Computed values

ZnCo2O4 [Fd-3m]; first-order quasi-harmonic phonons in HSE06 (with r2SCAN's k-mesh correction); mean linear thermal expansion at 300 K by HSE06: 4.7 10⁻⁶/K; mean linear thermal expansion from 300 to 1000 K by HSE06: 6.5 10⁻⁶/K; mean Grüneisen parameter at 300 K by HSE06: 1.07; thermal pressure coefficient at 300 K by HSE06: 3.21 MPa/K; Reuss bulk modulus at 300 K by HSE06: 224.3 GPa; heat capacity at constant pressure at 300 K by HSE06: 119.0 J/(mol K)
HfZrRh6 [P4/mmm]; r2SCAN meta-GGA; energy above hull: 0.0 meV/atom; cohesive energy: 6.35 eV/atom; states at Fermi level: 0.76 per eV per atom; unenhanced Sommerfeld coefficient: 14.32 mJ/(mol K²); density: 12.2 g/cm³; formation energy with spin-orbit coupling: -0.760 eV/atom
6H-Ir2FeBa3O9; r2SCAN+U; isochoric heat capacity (50 K): 69 J/(mol K); isochoric heat capacity (100 K): 154 J/(mol K); isochoric heat capacity (200 K): 261 J/(mol K); isochoric heat capacity (298 K): 309 J/(mol K); isochoric heat capacity (600 K): 356 J/(mol K); isochoric heat capacity (1000 K): 368 J/(mol K)
Mg(BF4)2 [C2/m]; r2SCAN+rVV10; isochoric heat capacity (50 K): 42 J/(mol K); isochoric heat capacity (100 K): 87 J/(mol K); isochoric heat capacity (200 K): 147 J/(mol K); isochoric heat capacity (298 K): 186 J/(mol K); isochoric heat capacity (600 K): 240 J/(mol K); isochoric heat capacity (1000 K): 260 J/(mol K)
β-BiI; r2SCAN+rVV10; isochoric heat capacity (50 K): 34.4 J/(mol K); isochoric heat capacity (100 K): 44.8 J/(mol K); isochoric heat capacity (200 K): 48.4 J/(mol K); isochoric heat capacity (298 K): 49.2 J/(mol K); isochoric heat capacity (600 K): 49.8 J/(mol K); isochoric heat capacity (1000 K): 49.8 J/(mol K)
AcTe3 (actinium telluride) [Cmcm]; r2SCAN+rVV10, harmonic; ratio of the lowest phonon gap's upper edge to its lower (1 if there is no gap) by r2SCAN: 1; zero-point energy by r2SCAN: 16.6 meV per atom; vibrational entropy at 298 K by r2SCAN: 190.4 J/(mol K)
Co5B2 (cobalt boride) [Cmmm]; PBEsol+DMFT; electronic heat capacity coefficient γ: 51.282 mJ/(mol K²)
RbHgZnF6 [C2/m]; r2SCAN meta-GGA; energy above hull: 44 meV/atom; cohesive energy: 2.99 eV/atom; states at Fermi level: 0.27 per eV per atom; unenhanced Sommerfeld coefficient: 5.67 mJ/(mol K²); density: 5.00 g/cm³; formation energy with spin-orbit coupling: -2.104 eV/atom